formula, symmetry, case, theory, remark, result
ReO3F, P2/c, -, r2SCAN+rVV10, -, mean on site force constant (Re) 1059 N/m; mean on site force constant (O) 343 N/m; mean on site force constant (F) 139 N/m
orthorhombic Au1 Cu3 Ge1, "Cmcm, orthorhombic", -, r2SCAN, -, states at the Fermi level 0.27 per eV per atom
orthorhombic As2 Ca1 Sr2, "Ibam, orthorhombic", -, r2SCAN+rVV10 and r2SCAN, -, electron Frohlich coupling 1.09; electron polaron binding 21 meV; electron polaron mass 0.26 m_e; hole Frohlich coupling 1.81; hole polaron binding 35 meV; hole polaron mass 0.82 m_e
orthorhombic Li2 O4 Si1 Sr1, "Ama2, orthorhombic", -, "r2SCAN+U, at the ground state's structure", -, estimated depth of Ce³⁺'s 5d level below the conduction band 1.15 eV
CeZnPN, R-3m, -, r2SCAN, -, bulk modulus 105 GPa
Ag(001) deposited on polar orthorhombic hafnia-type HfO₂(110), -, -, r2SCAN+rVV10, -, spacing 2.27 Å
hexagonal B2 Ca1 O4, "P6₃, hexagonal", Agᵢ center, "r2SCAN, against HSE06's band edges", -, "defect's donor level, below the conduction-band bottom 2.03 eV; defect's acceptor level, above the valence-band top 5.93 eV; defect's deepest level, from the nearer band edge 2.03 eV"
orthorhombic Ca1 Cd2 (121) surface, "Imma, orthorhombic", -, r2SCAN, perhaps lowered by a distortion, surface energy 0.68 J/m2
CsKMg2Sb2, P4mm, -, mBJ, -, hole mass (harmonic mean over directions) 0.612 m_e
triclinic K1 O4 Ru1 Tl1, "P1̄, triclinic", -, HSE06, -, sizes of the largest moments within atomic spheres (Ru) 0.82 μB; sizes of the largest moments within atomic spheres (O) 0.29 μB
monoclinic Cr1 Nb1 O6 Sr2, "C2/m, monoclinic", -, r2SCAN+U, -, nearest neighbours (Cr–O) 1.98 Å; nearest neighbours (Nb–O) 1.98 Å; nearest neighbours (Sr–O) 2.59 Å
V4MnFe, C2/m, -, r2SCAN, -, elastic constant (C44) 80.8 GPa; elastic constant (C55) 79.7 GPa; elastic constant (C66) 69.0 GPa; elastic constant (C15) 24.0 GPa; elastic constant (C25) 2.8 GPa; elastic constant (C35) -4.3 GPa
monoclinic Cs4 Cu1 O2, "C2/m, monoclinic", -, r2SCAN+rVV10, -, energy above hull 0.0 meV/atom; cohesive energy 2.89 eV/atom; density 3.57 g/cm³
hexagonal Ge1 N2 Sn1 V4, "P6̄m2, hexagonal", -, r2SCAN, -, states at the Fermi level per eV per atom of its element (V 3d) 1.13; states at the Fermi level per eV per atom of its element (Sn 5s) 0.014; states at the Fermi level per eV per atom of its element (Sn 5p) 0.18; states at the Fermi level per eV per atom of its element (Ge 4s) 0.012; states at the Fermi level per eV per atom of its element (Ge 4p) 0.18; states at the Fermi level per eV per atom of its element (N 2p) 0.14
Nd2GaTe, Cmcm, -, r2SCAN, -, formation energy -1.21 eV/atom
tetragonal C1 Co4 Fe2 Ge2 (101) surface, "I4/mmm, tetragonal", slab thickness = 4.1 Å, PBEsol, -, work function 4.70 eV